First-principles data

1. Cd₃O₂S (010) surface (space group Cc), thickness t = 5.7 Å: MACE-MPA-0+D3(BJ) (machine-learned potential) surface formation energy 0.71 J m-2